DFT results

Formula, Space group, Method, Result
WRu3, P63/mmc, MS0, cell volume (8 atoms) 111.3 Å³; volume per atom 13.91 Å³
fcc Sn, -, GFN1-xTB (tight binding), cell volume 80.45 Å³; number of atoms in the cell 4; volume per atom 20.11 Å³
TiRhCoAl intermetallic, P4mm, PBE, cell volume 53.59 Å³; number of formula units Z 1; volume per atom 13.40 Å³
KHgAlF6, P-31c, r2SCAN, cell volume (Z = 2) 288.2 Å³